compound & space group & theory & result \\
\hline
orthorhombic Ca$_2$Pt$_2$Cd & Immm & DFT (r2SCAN) & width of the spectral range with hyperbolic behavior 0.00 eV; C*$_{ab}$ 4; CIELAB lightness 73; a* -3; b* color value (+ yellow, − blue) 3; minimum plasma energy over polarizations 4.22 eV \\
orthorhombic MgPtSi & Pnma & DFT (r2SCAN) & width of the spectral range with hyperbolic behavior 0.00 eV; C*$_{ab}$ 11; CIELAB lightness 81; a* 4; b* color value (+ yellow, − blue) 11; minimum plasma energy over polarizations 4.52 eV \\
rhombohedral CoNi$_3$P$_{12}$ & R$\bar{3}$ & DFT (r2SCAN) & width of the spectral range with hyperbolic behavior 0.00 eV; C*$_{ab}$ 4; CIELAB lightness 76; a* -3; b* color value (+ yellow, − blue) -2; solar absorptance of a flat surface 53 % \\
costibite cobalt antimony sulfide & Pmn2$_1$ & DFT (r2SCAN) & width of the spectral range with hyperbolic behavior 0.00 eV; C*$_{ab}$ 2; CIELAB lightness 75; a* 0.00; b* color value (+ yellow, − blue) 2; solar absorptance of a flat surface 53 % \\
tetragonal Nb$_{22}$Cd$_5$C$_{22}$ & I4/mmm & DFT (r2SCAN) & width of the spectral range with hyperbolic behavior 0.00 eV; C*$_{ab}$ 17; CIELAB lightness 80; a* 0.00; b* color value (+ yellow, − blue) 17; minimum plasma energy over polarizations 2.37 eV \\
rhombohedral Zr$_5$In$_2$C$_3$ & R$\bar{3}$m & DFT (r2SCAN) & width of the spectral range with hyperbolic behavior 0.00 eV; C*$_{ab}$ 3; CIELAB lightness 75; a* -1; b* color value (+ yellow, − blue) 3; minimum plasma energy over polarizations 1.43 eV \\
Ru3AlC & Pm-3m & DFT (r2SCAN) & width of the spectral range with hyperbolic behavior 0.00 eV; C*$_{ab}$ 8; CIELAB lightness 78; a* -7; b* color value (+ yellow, − blue) -4; minimum plasma energy over polarizations 4.05 eV \\
tetragonal Sr$_2$Sb & I4/mmm & DFT (r2SCAN) & width of the spectral range with hyperbolic behavior 0.13 eV; C*$_{ab}$ 13; CIELAB lightness 62; a* -1; b* color value (+ yellow, − blue) -13; solar absorptance of a flat surface 70 % \\
tetragonal SrCa$_2$Cd$_2$ & P4/mbm & DFT (r2SCAN) & width of the spectral range with hyperbolic behavior 0.00 eV; C*$_{ab}$ 3; CIELAB lightness 90; a* 0.00; b* color value (+ yellow, − blue) 3; minimum plasma energy over polarizations 3.49 eV \\
rhombohedral Li$_3$Ge & R$\bar{3}$m & DFT (r2SCAN) & width of the spectral range with hyperbolic behavior 0.33 eV; C*$_{ab}$ 10; CIELAB lightness 67; a* 8; b* color value (+ yellow, − blue) 6; minimum plasma energy over polarizations 1.49 eV \\
monoclinic Mo$_2$SbS$_2$ & P2$_1$/m & DFT (r2SCAN) & width of the spectral range with hyperbolic behavior 0.25 eV; C*$_{ab}$ 3; CIELAB lightness 70; a* 0.00; b* color value (+ yellow, − blue) -3; minimum plasma energy over polarizations 1.30 eV \\
YPd2Sn & Fm-3m & DFT (r2SCAN) & width of the spectral range with hyperbolic behavior 0.00 eV; C*$_{ab}$ 31; CIELAB lightness 78; a* -5; b* color value (+ yellow, − blue) 31; minimum plasma energy over polarizations 4.56 eV \\
tetragonal CuHg$_2$ & P4/mmm & r2SCAN+rVV10 & width of the spectral range with hyperbolic behavior 0.00 eV; C*$_{ab}$ 4; CIELAB lightness 89; a* -3; b* color value (+ yellow, − blue) 1; minimum plasma energy over polarizations 7.36 eV \\
hexagonal Na$_3$Hg$_5$Sb & P6$_3$/mcm & DFT (r2SCAN) & width of the spectral range with hyperbolic behavior 0.00 eV; C*$_{ab}$ 7; CIELAB lightness 85; a* 0.00; b* color value (+ yellow, − blue) 7; minimum plasma energy over polarizations 2.29 eV \\
BaCuIn6 & P4/mmm & DFT (r2SCAN) & width of the spectral range with hyperbolic behavior 0.00 eV; C*$_{ab}$ 2; CIELAB lightness 83; a* 1; b* color value (+ yellow, − blue) -2; minimum plasma energy over polarizations 3.59 eV \\
hexagonal SnTaS$_2$ & P6$_3$/mmc & DFT (r2SCAN) & width of the spectral range with hyperbolic behavior 0.63 eV; C*$_{ab}$ 9; CIELAB lightness 70; a* 7; b* color value (+ yellow, − blue) 6; solar absorptance of a flat surface 49 % \\